Computed values

compound	symmetry	theory	remark	result
In7Bi	P-6m2	PBEsol	-	cell volume V 209.7 Å³; number of formula units Z 1
Ta2Nb2CrN5	I4mm	MACE-MPA-0 (machine-learned potential)	not the ground state	unit cell volume 212.2 Å³; number of atoms in the cell 20
TaNb5	P2/m	PET-MAD-S 1.6 (machine-learned potential)	-	unit cell volume 109.4 Å³; number of atoms in the cell 6
Co2NiSn2S2	C2/m	MACE-MPA-0 (machine-learned potential)	-	cell volume (Z = 2) 221.2 Å³
SrMgNiH4	P213	r2SCAN	-	unit cell volume 324.8 Å³; number of formula units Z 4
LuAu3Al7	R-3c	MACE-MPA-0 (machine-learned potential)	-	cell volume (hexagonal axes, 66 atoms) 1182 Å³
TiRhNi2	I4/mmm	r2SCAN+rVV10	-	conventional cell volume (Z = 2) 98.28 Å³
VSb2F8	C2/c	r2SCAN+U	-	unit-cell volume 791.6 Å³; number of atoms in the cell 44